Simulation summary

When a random alloy of Sn(O0.869S0.131)2 in #136 is calculated with HSE06 hybrid DFT, the computed E_g^SOC is 1.19 eV.
When a (1 1 0)-oriented cubic perovskite barium bismuthate surface is calculated with r2SCAN+rVV10, the workfunction is 4.64 eV.
When Sr2InRuO6 in #12 is calculated with r2SCAN meta-GGA, the magnitude of e²qQ/h at the In site is 21.6 MHz, the In NQR frequency ν_NQR (highest line) is 3.47 MHz, the principal EFG component V_zz at the Ru site is 0.49 ×10²¹ V/m², the electric field gradient asymmetry η at the ruthenium nucleus is 0.74, the magnitude of e²qQ/h at the Ru site is 5.41 MHz and the Ru NQR frequency ν_NQR (highest line) is 1.50 MHz.
When SnPt3S4Se4 in P3m1 (at 1 GPa) is calculated with HSE06+D3(BJ), the computed direct band gap is 1.205 eV.
When La2CuPdO6 in P21/c is calculated with r2SCAN+U, the Néel temperature T_N is 29 K, the molecular-field ordering temperature is 44 K, the Curie-Weiss temperature θ_CW is -32 K, the magnon energy bandwidth is 25 meV, the maximum magnon velocity v_max is 16 km s⁻¹ and the slowest magnon speed is 4.9 km s⁻¹.
When ZrSeS in #115 (uniaxial strain ∥ [100]: -0.5%) is calculated with r2SCAN meta-GGA, the cell volume per atom is 25.2 A^3/atom.
When Tl2PmDyS4 in P2/m is calculated with HSE06 hybrid DFT (remark: 4f levels left out), the computed bandgap is 2.12 eV.
We ran r2SCAN meta-GGA on ordered Y5Ge1.5Si1.5 in #189 and found that its mean Bader effective charge Q_B of Y is 1.45 e, its mean Bader effective charge Q_B of Ge is -2.25 e and its mean Bader effective charge Q_B of Si is -2.31 e.
We ran r2SCAN + spin-orbit coupling on holes in ordered InTe0.5Se0.5 in #187 (remark: The undoped crystal's own electrons and holes change the coefficient by 10 μV/K or more up to 10¹⁸ per cm³ at 600 K and up to 10¹⁹ at 900 K, and the second set's often at heavier doping and lower temperature too. Those values, of which some even have their sign reversed, hang on the gap, and on giving electrons and holes the same relaxation time. r2SCAN usually makes a gap too narrow. HSE06 gives these bands a gap of 0.59 eV) and found that its Seebeck coefficient at 300 K and a carrier concentration of 1e+18 cm⁻³ is 365 μV K⁻¹, its Seebeck coefficient at 300 K and a carrier concentration of 1e+19 cm⁻³ is 183 μV K⁻¹ and its Seebeck coefficient at 300 K and a carrier concentration of 1e+20 cm⁻³ is 58 μV K⁻¹.
We ran r2SCAN+rVV10 and r2SCAN on CuGaTeSe in #9 and found that its maximum TSM electromechanical coupling k² is 0.1 %, its largest effective transverse piezoelectric coefficient of a clamped film is 0.09 C m⁻² and its highest piezoelectric harvester figure of merit is 0.1 GPa.
When a (1 1 0)-oriented double perovskite barium zinc tungstate surface is calculated with r2SCAN+rVV10, the surface IP is 5.83 eV.
When a (1 3 0)-oriented SrBiO2Br surface in #63 (top layer BiO2Br, then Sr) is calculated with r2SCAN meta-GGA, the outward shift δz of outer Br atoms with respect to mid-slab is -0.02 Å, the outward shift δz of outer O atoms with respect to mid-slab is -0.09 Å and the outward shift δz of outer Bi atoms with respect to mid-slab is 0.10 Å.